Calculations on InAsSe [Pnma] (element: In) with PBEsol, harmonic (remark: relaxed again to a volume 8% smaller than its try's) yield a zero-point energy by PBEsol of 24.4 meV per atom, a vibrational entropy at 298 K by PBEsol of 123.6 J/(mol K), a mean frequency of In's vibrations by PBEsol of 114 cm⁻¹ and a mean force constant of In by PBEsol of 122 N/m.